Calculated properties

With r2SCAN meta-GGA, we obtain for tetragonal BeRh5Sc2B2 (P4/mbm, tetragonal) an elastic constant C11 of 336 GPa, an elastic constant C12 of 160 GPa, an elastic constant C13 of 136 GPa, an elastic constant C33 of 339 GPa, an elastic constant C44 of 87.5 GPa and an elastic constant C66 of 127 GPa. With r2SCAN meta-GGA, we obtain for SrSiN2 (I-42d) an elastic constant C11 of 316 GPa, an elastic constant C12 of 71.3 GPa, an elastic constant C13 of 111 GPa, an elastic constant C33 of 152 GPa, an elastic constant C44 of 98.1 GPa and an elastic constant C66 of 59.1 GPa. Calculations on double perovskite ScBa2SbO6 with r2SCAN meta-GGA yield an elastic constant C11 of 281 GPa, an elastic constant C12 of 90.7 GPa and an elastic constant C44 of 105 GPa. With r2SCAN meta-GGA, we obtain for hexagonal Ga3PdSc3Ge2 (P-62m, hexagonal) an elastic constant C11 of 138 GPa, an elastic constant C12 of 92.7 GPa, an elastic constant C13 of 69.1 GPa, an elastic constant C33 of 184 GPa and an elastic constant C44 of 75.1 GPa. With r2SCAN+U, we obtain for PrVO3 (P21/c) an elastic constant C11 of 303 GPa, an elastic constant C12 of 155 GPa, an elastic constant C13 of 128 GPa, an elastic constant C22 of 236 GPa, an elastic constant C23 of 138 GPa and an elastic constant C33 of 271 GPa. Calculations on monoclinic NbMnCa2O6 (P2_1/c, monoclinic) with r2SCAN+U yield an elastic constant C46 of -21.5 GPa. With r2SCAN meta-GGA, we obtain for trigonal Ga2Au2AgBa (P-3m1, trigonal) an elastic constant C11 of 122 GPa, an elastic constant C12 of 65.0 GPa, an elastic constant C13 of 41.0 GPa, an elastic constant C33 of 95.7 GPa, an elastic constant C44 of 20.3 GPa and an elastic constant C14 of 6.9 GPa. Calculations on monoclinic MgH2Se2O6 (P2_1/c, monoclinic) with r2SCAN meta-GGA yield an elastic constant C44 of 45.1 GPa, an elastic constant C55 of 38.5 GPa, an elastic constant C66 of 21.5 GPa, an elastic constant C15 of 2.0 GPa, an elastic constant C25 of -3.9 GPa and an elastic constant C35 of 1.2 GPa. Calculations on triclinic C10H10F2S2 (P-1, triclinic) with r2SCAN+rVV10 yield an elastic constant C44 of 6.9 GPa, an elastic constant C55 of 5.4 GPa, an elastic constant C66 of 8.3 GPa, an elastic constant C14 of -3.0 GPa, an elastic constant C15 of 0.5 GPa and an elastic constant C16 of -0.6 GPa. Calculations on monoclinic Nb2TaSc3C6 (C2/m, monoclinic) with r2SCAN meta-GGA yield an elastic constant C11 of 485 GPa, an elastic constant C12 of 116 GPa, an elastic constant C13 of 119 GPa, an elastic constant C22 of 486 GPa, an elastic constant C23 of 120 GPa and an elastic constant C33 of 456 GPa. Calculations on hexagonal Mn3Nb2Ge (P6_3/mmc, hexagonal) with r2SCAN meta-GGA yield an elastic constant C11 of 260 GPa, an elastic constant C12 of 49.1 GPa, an elastic constant C13 of 61.6 GPa, an elastic constant C33 of 290 GPa and an elastic constant C44 of 94.6 GPa. Calculations on monoclinic GaAuAg2F6 (C2/m, monoclinic) with r2SCAN meta-GGA yield an elastic constant C11 of 137 GPa, an elastic constant C12 of 32.1 GPa, an elastic constant C13 of 55.8 GPa, an elastic constant C22 of 64.2 GPa, an elastic constant C23 of 44.1 GPa and an elastic constant C33 of 85.1 GPa.